Within DFT-r2SCAN, Al3Ga2PAs4 in Imm2 is found to have a softest optical mode frequency at q = 0 (negative if unstable) of 71.03 cm⁻¹. Within r2SCAN+U, Ra2MnWO6 in Fm-3m is found to have an absolute value of the nuclear quadrupole coupling constant of oxygen of 1.75 MHz and a position of the highest-frequency peak in the oxygen NQR spectrum of 0.525 MHz. KCuScSe3 in P21/m was studied in r2SCAN+rVV10, where its absolute value of the nuclear quadrupole coupling constant of copper equals 25.4 MHz, its position of the highest-frequency peak in the copper NQR spectrum equals 14.4 MHz, its Vzz at the Sc nucleus equals 1.14 ×10²¹ V/m², its η of the EFG at Sc equals 0.64, its absolute value of the nuclear quadrupole coupling constant of scandium equals 6.08 MHz and its position of the highest-frequency peak in the scandium NQR spectrum equals 1.25 MHz. LiFeF6 in R-3 (+5.4% shear strain between [0001] and [11-20]) was studied in PBEsol0 (remark: without LO-TO splitting), where its highest optical phonon frequency at Γ equals 705 cm⁻¹. Within DFT-r2SCAN, Y2Ir2Ga in Immm is found to have a shear modulus G of 43.0 GPa, a Young's modulus of 116 GPa, a Poisson's ratio ν of 0.35, a mass density of 10.4 g cm⁻³, a bulk modulus B of 132 GPa and a universal elastic anisotropy index of 1.3. Within r2SCAN+rVV10, La3SiSb in Cmmm is found to have a lightness (L*) of 75, a redness (a*) of -2, a colour coordinate b* of 3 and a colour coordinate C* (CIELAB) of 3. the Fm-3m SrS(100)/P4/nmm LaCuOS(001) interface was studied in r2SCAN+rVV10 with HSE06 band edges, where its VBO (film relative to the substrate) equals -1.42 eV and its CBO (film relative to the substrate) equals -0.862 eV. Ti2W7Fe in P4/mmm was studied in DFT-r2SCAN, where its mass density equals 15.42 g cm⁻³, its energy of cohesion equals 7.03 eV per atom and its electronic density of states at the Fermi level N(EF) equals 0.452 per eV per atom. The (112) surface plane of GaAlP2 in P-4m2 was studied in r2SCAN+rVV10, where its VBM depth below vacuum equals 5.8 eV. Within PET-OMat-S (machine-learned potential), MgZnSn2As4 in Pc is found to have a softest optical mode frequency at q = 0 (negative if unstable) of 43.21 cm⁻¹. The point defect V_{Al} in CdAlSbTe in R3m (in the growth that favours it most) was studied in r2SCAN+rVV10 with HSE06 band edges (remark: further charges may be stable), where its formation energy (charge +1, Fermi level at VBM) equals 2.13 eV, its formation energy (charge 0, Fermi level at VBM) equals 2.96 eV, its formation energy (charge -1, Fermi level at VBM) equals 3.42 eV, its formation energy (charge -2, Fermi level at VBM) equals 3.97 eV and its formation energy (charge -3, Fermi level at VBM) equals 5.13 eV. Within r2SCAN+rVV10, C10H13NO3 in P-1 is found to have an average net Bader charge per C atom of 0.39 e, an average net Bader charge per H atom of 0.08 e, an average net Bader charge per O atom of -1.19 e and an average net Bader charge per N atom of -1.34 e.